Task: estimate the r2SCAN meta-GGA result for Sr6Ru3O14 (P3).
Answer: vibrational entropy (50 K) 58 J/(mol K), vibrational entropy (100 K) 179 J/(mol K), vibrational entropy (200 K) 402 J/(mol K), vibrational entropy (298 K) 577 J/(mol K), vibrational entropy (600 K) 936 J/(mol K) and vibrational entropy (1000 K) 1217 J/(mol K)